First-principles data

- NaMnCl3 in R3c: r²SCAN+U maximum altermagnetic spin splitting 0.10 eV, stabilization energy of the best altermagnetic state over the best non-altermagnetic state 7.7 meV per magnetic atom
- NiSb2O4 in P42/mbc: r²SCAN+U maximum altermagnetic spin splitting 0.23 eV, mean altermagnetic band splitting 0.031 eV, stabilization energy of the best altermagnetic state over the best non-altermagnetic state 2.9 meV per magnetic atom
- CoICl in Cc: r²SCAN+rVV10 maximum altermagnetic spin splitting 0.29 eV, mean altermagnetic band splitting 0.063 eV, stabilization energy of the best altermagnetic state over the best non-altermagnetic state 9.5 meV per magnetic atom
- Mn2RbSbS in I4mm: r²SCAN+rVV10 maximum altermagnetic spin splitting 0.65 eV, mean altermagnetic band splitting 0.293 eV, stabilization energy of the best altermagnetic state over the best non-altermagnetic state 1.9 meV per magnetic atom
- Ni2Mn2FeF10 (nickel manganese iron fluoride) in P42/mnm: r²SCAN+U maximum altermagnetic spin splitting 0.22 eV, mean altermagnetic band splitting 0.055 eV, stabilization energy of the best altermagnetic state over the best non-altermagnetic state 4.6 meV per magnetic atom
- CoGeN2 in Pna21: r2SCAN maximum altermagnetic spin splitting 0.08 eV, mean altermagnetic band splitting 0.013 eV, stabilization energy of the best altermagnetic state over the best non-altermagnetic state 6.7 meV per magnetic atom
- La2Co2O5 (lanthanum cobalt oxide) in Pmc21: r2SCAN maximum altermagnetic spin splitting 0.05 eV, mean altermagnetic band splitting 0.009 eV, stabilization energy of the best altermagnetic state over the best non-altermagnetic state 13.4 meV per magnetic atom
- KCrBr3 (potassium chromium bromide) in Cc: r²SCAN+rVV10 maximum altermagnetic spin splitting 0.17 eV, mean altermagnetic band splitting 0.049 eV, stabilization energy of the best altermagnetic state over the best non-altermagnetic state 13.6 meV per magnetic atom
- VInCu2Ba4O10 in Fmm2: r2SCAN maximum altermagnetic spin splitting 0.14 eV, mean altermagnetic band splitting 0.022 eV, stabilization energy of the best altermagnetic state over the best non-altermagnetic state 14.1 meV per magnetic atom
- NiTlPO4 in Pna21: r²SCAN+U maximum altermagnetic spin splitting 0.10 eV, mean altermagnetic band splitting 0.014 eV, stabilization energy of the best altermagnetic state over the best non-altermagnetic state 0.6 meV per magnetic atom
- Co3InSe4 (cobalt indium selenide) in C2: r2SCAN maximum altermagnetic spin splitting 0.18 eV, mean altermagnetic band splitting 0.030 eV, stabilization energy of the best altermagnetic state over the best non-altermagnetic state 0.0 meV per magnetic atom
- KMnCl3 (potassium manganese chloride) in Pnma: r²SCAN+U maximum altermagnetic spin splitting 0.06 eV, mean altermagnetic band splitting 0.006 eV, stabilization energy of the best altermagnetic state over the best non-altermagnetic state 4.5 meV per magnetic atom
- LiFeF4 (lithium iron fluoride) in C2: r²SCAN+U maximum altermagnetic spin splitting 0.19 eV, mean altermagnetic band splitting 0.036 eV, stabilization energy of the best altermagnetic state over the best non-altermagnetic state 6.5 meV per magnetic atom
- CuNiC2N4 in P21/c: r²SCAN+rVV10 maximum altermagnetic spin splitting 0.35 eV, mean altermagnetic band splitting 0.082 eV, stabilization energy of the best altermagnetic state over the best non-altermagnetic state 9.0 meV per magnetic atom
- NaVO2 in Pnma: r²SCAN+U maximum altermagnetic spin splitting 0.02 eV, mean altermagnetic band splitting 0.003 eV, stabilization energy of the best altermagnetic state over the best non-altermagnetic state 7.1 meV per magnetic atom
- CrTcSbO6 in P-421m: r²SCAN+U maximum altermagnetic spin splitting 0.14 eV, mean altermagnetic band splitting 0.025 eV, stabilization energy of the best altermagnetic state over the best non-altermagnetic state 24.3 meV per magnetic atom
- FeOsO4 in P-421m: r²SCAN+U maximum altermagnetic spin splitting 0.50 eV, mean altermagnetic band splitting 0.074 eV, stabilization energy of the best altermagnetic state over the best non-altermagnetic state 3.7 meV per magnetic atom
- CoTeO3 in Pnma: r²SCAN+rVV10 maximum altermagnetic spin splitting 0.12 eV, mean altermagnetic band splitting 0.019 eV, stabilization energy of the best altermagnetic state over the best non-altermagnetic state 0.6 meV per magnetic atom
- RbFeCl3 (rubidium iron chloride) in I4/mcm: r2SCAN maximum altermagnetic spin splitting 0.17 eV, mean altermagnetic band splitting 0.044 eV, stabilization energy of the best altermagnetic state over the best non-altermagnetic state -46.1 meV per magnetic atom
- NaMnF3 (sodium manganese fluoride) in Imma: r2SCAN maximum altermagnetic spin splitting 0.02 eV, mean altermagnetic band splitting 0.003 eV, stabilization energy of the best altermagnetic state over the best non-altermagnetic state 11.2 meV per magnetic atom
- RbCrCl3 in C2/c: r²SCAN+U maximum altermagnetic spin splitting 0.13 eV, mean altermagnetic band splitting 0.037 eV, stabilization energy of the best altermagnetic state over the best non-altermagnetic state 0.0 meV per magnetic atom
- MnKHO in Cc: r²SCAN+rVV10 maximum altermagnetic spin splitting 0.36 eV, mean altermagnetic band splitting 0.077 eV, stabilization energy of the best altermagnetic state over the best non-altermagnetic state 11.5 meV per magnetic atom
- TlCrF4 (thallium chromium fluoride) in C2/c: r²SCAN+U maximum altermagnetic spin splitting 0.23 eV, mean altermagnetic band splitting 0.039 eV, stabilization energy of the best altermagnetic state over the best non-altermagnetic state 0.0 meV per magnetic atom
- Co2Ge3S8 in I-4: r2SCAN maximum altermagnetic spin splitting 0.61 eV, mean altermagnetic band splitting 0.138 eV, stabilization energy of the best altermagnetic state over the best non-altermagnetic state 0.4 meV per magnetic atom
- Ca2MnOsO6 (calcium manganese osmium oxide) in P21/m: r2SCAN maximum altermagnetic spin splitting 0.12 eV, mean altermagnetic band splitting 0.018 eV, stabilization energy of the best altermagnetic state over the best non-altermagnetic state 13.0 meV per magnetic atom
- ordered MnSe0.5S0.5 in P-6m2: r²SCAN+rVV10 maximum altermagnetic spin splitting 1.04 eV, mean altermagnetic band splitting 0.216 eV, stabilization energy of the best altermagnetic state over the best non-altermagnetic state 59.0 meV per magnetic atom
- orthorhombic TiLaO3 in Pnma: r²SCAN+U maximum altermagnetic spin splitting 0.02 eV, mean altermagnetic band splitting 0.008 eV, stabilization energy of the best altermagnetic state over the best non-altermagnetic state 2.3 meV per magnetic atom
- RuLiO2F2 in P-421m: r2SCAN maximum altermagnetic spin splitting 0.58 eV, mean altermagnetic band splitting 0.161 eV, stabilization energy of the best altermagnetic state over the best non-altermagnetic state 0.0 meV per magnetic atom
- Fe2GeO5 in Cc: r²SCAN+U maximum altermagnetic spin splitting 0.20 eV, mean altermagnetic band splitting 0.047 eV, stabilization energy of the best altermagnetic state over the best non-altermagnetic state 30.9 meV per magnetic atom
- VF2 in P21212: r²SCAN+U maximum altermagnetic spin splitting 0.05 eV, mean altermagnetic band splitting 0.009 eV, stabilization energy of the best altermagnetic state over the best non-altermagnetic state 0.0 meV per magnetic atom
- Cu2KClF5 in Cc: r²SCAN+rVV10 maximum altermagnetic spin splitting 0.25 eV, mean altermagnetic band splitting 0.086 eV, stabilization energy of the best altermagnetic state over the best non-altermagnetic state 2.9 meV per magnetic atom
- ordered TiBr0.5Cl1.5 in Ima2: r²SCAN+U+rVV10 maximum altermagnetic spin splitting 0.18 eV, mean altermagnetic band splitting 0.027 eV, stabilization energy of the best altermagnetic state over the best non-altermagnetic state 1.7 meV per magnetic atom